r2SCAN run on In9Ni4La11 (Cmmm) finished: resistivity times mean free path along worst axis = 75.5 ×10⁻¹⁶ Ω m²
vdW-DF-C09 run on In3La10Sb3 (P-62m), neutral native antimony interstitial (Sb_i), 32 atoms per supercell, pure elements as reference (remark: doubtful: it includes the strain energy of another functional's geometry) finished: defect formation energy = -2.39 eV
r2SCAN+U run on PdCoBi2O6 (P21/c) finished: net moment = 0.00 μB/atom
r2SCAN run on Li2Se (C2/m) finished: energy of formation = -1.39 eV/atom; vs lab value: Li2Se (Fm-3m): formation enthalpy = -434.1 kJ/mol (298.15 K)
r2SCAN run on IrRuCa2O6 (C2/m), neutral vacancy on the iridium sublattice (V_Ir), iridium-rich environment finished: defect formation energy = 2.42 eV
r2SCAN run on Ga4Pt2SrBa (Amm2) finished: electrons per atom (filled shells, Ba 5p) = 5.9, band centre from the Fermi level (filled shells, Ba 5p) = -13.74 eV, electrons per atom (filled shells, Pt 5d) = 9.0, band centre from the Fermi level (filled shells, Pt 5d) = -3.65 eV, electrons per atom (filled shells, Ga 4s) = 1.3, band centre from the Fermi level (filled shells, Ga 4s) = -6.28 eV
r2SCAN run on RhCuMnHf (F-43m) finished: net moment = 1.12 μB/atom
r2SCAN+rVV10 run on Te2Se (P63mc), T/K = 300 finished: lattice thermal conductivity within one 100 nm grain (a) = 2.0 W/(m K), lattice thermal conductivity within one 100 nm grain (b) = 2.0 W/(m K), lattice thermal conductivity within one 100 nm grain (c) = 0.48 W/(m K)
r2SCAN+U run on CrZnP2O7 (P-1), T/K = 600 finished: frequency below which heat is carried (50%) = 73 cm-1, frequency below which heat is carried (90%) = 410 cm-1
HSE06 run on CdTbRbTe3 (Cmcm) (remark: 4f levels left out) finished: calculated least direct gap = 2.22 eV, calculated band gap with spin-orbit coupling = 1.92 eV, calculated least direct gap with spin-orbit coupling = 1.98 eV
r2SCAN+rVV10 run on NdHg(111)/RhF3(01-12) stack finished: shortest distance across = 2.20 Å, interface dipole = -5.67 eV
r2SCAN+U+rVV10 run on FeTlNaCl5 (C2/c) finished: net moment = 0.00 μB/atom
rMS-RPBEl run on GaPd2Pt (P4/mmm) finished: density of states within about 0.2 eV of the Fermi level = 0.855 states/eV per atom, mean Fermi velocity = 3.386 10⁵ m/s
r2SCAN+rVV10 run on Pnma PtSi(011) on P63mc CdSe(10-10) (remark: this method failed a lab check: work of separation) finished: work of separation = 0.889 J/m²
r2SCAN+rVV10 shifted to the HSE06 gap run on RhTeI (C2/m) finished: calculated onset above band gap = 0.38 eV, onset of direct absorption at 10 per μm = 1.75 eV, direct absorption at 589 nm = 37 per μm, efficiency of an ideal solar cell 0.5 μm thick by direct absorption = 21.9 %
PET-OMat-S+D3(BJ) (machine-learned potential) run on SbAsTe3 (Pm), 50% unlike-species pairs, Pm ordering finished: energy relative to the P21/m order = 2.930 meV/atom